We ran DFT (r2SCAN) on Ti₄Mn (I4/m) and found that its cell volume is 155.9 Å³, its number of atoms in the cell is 10 and its volume per atom is 15.59 Å³.